DFT results

formula & symmetry & case & theory & lattice thermal conductivity within one 100 nm grain (a) [W/(m K)] & lattice thermal conductivity within one 100 nm grain (b) [W/(m K)] & lattice thermal conductivity within one 100 nm grain (c) [W/(m K)] \\
\hline
BaAuO$_2$ (barium gold oxide) & C2/m, monoclinic & temp. 300 K & r²SCAN & 4.1 & 1.9 & 2.0 \\